Calculated properties

Compound; Symmetry; Case; Method; Remark; Result; observed
InMg2AgTe4; #121; Al-on-Mg substitution; DD-RSH-CAM; further charges may be stable; "transition level above valence band (+1/-1) 2.41 eV; transition level below conduction band (+1/-1) 0.12 eV"; -
ZnCd2PbSe4; #8; -; PET-OMat-S (machine-learned potential); -; formation energy -0.55 eV/atom; -
spinel Ni2GeO4; -; -; r2SCAN+U; -; "bulk over shear modulus 2.27; longitudinal sound speed 7.39 km/s; transverse sound speed 3.89 km/s; mean sound speed 4.35 km/s; Debye temperature 602 K; minimum lattice thermal conductivity 1.8 W/(m K)"; longitudinal speed of sound 7.14 km/s (spinel, polycrystal), transverse speed of sound 3.93 km/s (spinel, polycrystal)
SnRh8Ge2; #71; -; DFT-r2SCAN; -; "colour CIELAB (L*) 85; colour CIELAB (a*) 1; colour CIELAB (b*) 1; colour CIELAB (C*) 1"; -
ZrSi2N4; R-3m; -; DFT-r2SCAN; -; formation energy -1.19 eV/atom; -
Y0.5Gd0.5TiO3; #62; randomly substituted solid solution; DFT-HSE06; -; theoretical band gap 2.11 eV; -
Ni2Sr2As2N; #12; -; DFT-r2SCAN; -; "interband ε2 (0.5 eV) 56; interband ε2 (0.75 eV) 26; interband ε2 (1 eV) 25; interband ε2 (1.25 eV) 16; interband ε2 (1.5 eV) 11; interband ε2 (2 eV) 5.5"; -
BiHf5; #65; -; DFT-r2SCAN; -; "electrons per atom (filled shells, Hf 5d) 3.1; band centre from the Fermi level (filled shells, Hf 5d) -1.72 eV; electrons per atom (filled shells, Bi 6s) 1.5; band centre from the Fermi level (filled shells, Bi 6s) -12.15 eV; electrons per atom (filled shells, Bi 6p) 3.6; band centre from the Fermi level (filled shells, Bi 6p) -4.02 eV"; -
MoCu2O5; #64; -; r2SCAN+U; -; formation energy -1.33 eV/atom; -
La2Ge2Te; #166; -; DFT-PBEsol; -; volume 27.1 Å³/atom; -
AlGa2La6; #71; -; DFT-r2SCAN; -; magnetic moment 0.07 μB/atom; -
PdZn2; C2/c; -; DFT-r2SCAN; -; "permittivity at 633 nm (ε1) -8.7; permittivity at 633 nm (ε2) 19"; -
PdSe2; R-3m; -; r2SCAN+rVV10; -; "unscreened plasma energy of free electrons 2.36 eV; sunlight absorbed by an opaque piece 41 %; daylight through a 10 nm film 17 %; width of hyperbolic range 0.00 eV; mean interband ε2 from 800 to 2500 nm 31"; -
In3Ru(001) slab; #136; terminated by RuIn over In, from the bulk band edges; DFT-r2SCAN; -; surface ionization energy 4.46 eV; -
AuMgAs; #216; -; DFT-HSE06; -; theoretical band gap with spin-orbit coupling 0.00 eV; -
Al2Pd5Ca3; #127; -; DFT-r2SCAN; -; "field gradient Vzz (Al) -1.06 ×10²¹ V/m²; field gradient's asymmetry (Al) 0.48; quadrupole coupling size (Al) 3.77 MHz; highest NQR line (Al) 1.09 MHz"; -
Si3Ge4; #12; -; Tersoff (force field); -; volume 21.5 Å³/atom; -
InSiTe3; C2/m; electrons; HSE06+SOC; -; "Seebeck coefficient at 300 K (doping 1e+18 per cm³) -498 μV/K; Seebeck coefficient at 300 K (doping 1e+19 per cm³) -302 μV/K; Seebeck coefficient at 300 K (doping 1e+20 per cm³) -133 μV/K; Seebeck coefficient at 300 K (doping 1e+21 per cm³) -44 μV/K"; -
Sn2MgLa6S14; #143; -; DFT-r2SCAN; -; "largest Pockels coefficient 1.15 pm/V; largest n3r 19.1 pm/V; largest n3r over the permittivity along the field 0.85 pm/V"; -
FeMg2O4; #65; -; r2SCAN+U; -; formation energy -2.30 eV/atom; -
Au2SrF8; #97; -; DFT-r2SCAN; -; highest polar longitudinal frequency 633 cm-1; -
Au6TeO6; R-3; -; MACE-MPA-0 (machine-learned potential); -; lowest optical phonon at the zone centre (negative if imaginary) 39.17 cm⁻¹; -
NbZr5Si4; #83; -; DFT-PBEsol; -; volume 17.8 Å³/atom; -
Ce2Fe2O3S2; I4/mmm; -; DFT-HSE06; -; theoretical band gap 0.46 eV; -
SrNaBr2Cl; #63; -; r2SCAN+rVV10; -; "mean Bader charge (Na) 0.88 e; mean Bader charge (Sr) 1.61 e; mean Bader charge (Br) -0.82 e; mean Bader charge (Cl) -0.84 e"; -
rock-salt AgCl; -; -; DFT-PBE; -; electronic permittivity 4.98; electronic permittivity 3.97
CoTaAs; #189; -; DFT-r2SCAN; -; states at the Fermi level 0.70 per eV per atom; -
D024 HfPd3; P63/mmc; -; DFT-r2SCAN; -; states at Fermi level with spin-orbit coupling 0.15 per eV per atom; -
ScSbSe3; R3m; Se on Sb's site, in the growth that favours it most; r2SCAN+rVV10 with HSE06 band edges; further charges may be stable; "formation energy with Fermi level at valence band top (charge +1) 1.07 eV; formation energy with Fermi level at valence band top (charge 0) 0.93 eV; formation energy with Fermi level at valence band top (charge -1) 0.94 eV; formation energy with Fermi level at valence band top (charge -3) 1.31 eV"; -
TaScS4; #10; -; r2SCAN+SOC; -; "valence spin splitting 0.00 meV; valence spin splitting coefficient α 0.00 eV Å; conduction spin splitting 0.00 meV; conduction spin splitting coefficient α 0.00 eV Å"; -
TbLiSe2; #166; -; DFT-HSE06; 4f levels left out; "theoretical least direct gap 3.52 eV; theoretical band gap with spin-orbit coupling 2.19 eV"; -
PtMnO4; #14; -; DFT-r2SCAN; -; "shear modulus 120 GPa; Young's modulus 308 GPa"; -